## cotunnite-type PbBr₂, (101) face, terminated by Br over Pb, from the bulk band edges
HSE06 results
E_vac − E_VBM: 7.43 eV

## As₂Se₃ (C2/m), Se 3d core level, reference: 2H-NbSe2, in space group 194
r2SCAN results
VBM-referenced binding energy (BE): 53.61 eV
XPS chemical shift: 0.51 eV
initial-state contribution to the core-level shift: 0.50 eV
final-state contribution to the CLS: 0.00 eV